DFT results

With r²SCAN, we obtain for Ba<sub>2</sub>Hg<sub>2</sub>As (#166) a mass per unit volume of 7.25 g/cc, an energy relative to competing phases of -18 meV/atom, an atomisation energy per atom of 2.49 eV per atom and an electronic DOS g(E<sub>F</sub>) of 0.46 per eV per atom.

With r2SCAN+rVV10, we obtain for α-gallium germanium telluride a mass per unit volume of 5.39 g/cc, an energy relative to competing phases of -1 meV/atom and an atomisation energy per atom of 3.48 eV per atom. In the lab, it shows a density of 5.3 g/cm³ (rhombohedral, directly measured, below X-ray density).

With r²SCAN, we obtain for vanadium pentoxide (V<sub>2</sub>O<sub>5</sub>) (#5) a mass per unit volume of 2.27 g/cc, an energy relative to competing phases of 46 meV/atom and an atomisation energy per atom of 5.79 eV per atom. When V2O5 (orthorhombic, Pmmn) is measured, the cohesive energy is 3802 kJ/mol (atomization energy at 0 K). When V2O5 (rhombic, Pmmn) is measured, the density is 3.357 g/cm³ (291 K).

With PBE, we obtain for chromium diboride (CrB<sub>2</sub>) (#187) a mass per unit volume of 5.11 g/cc, an energy relative to competing phases of 56 meV/atom, an atomisation energy per atom of 5.91 eV per atom and an electronic DOS g(E<sub>F</sub>) of 0.44 per eV per atom. Measurements on CrB2 (P6/mmm) find a density of 5.2 g/cm³ (ceramic, bulk density).